Cu4SnAs10 [R3m] was studied in LDA, where its computed bandgap energy equals 0.00 eV.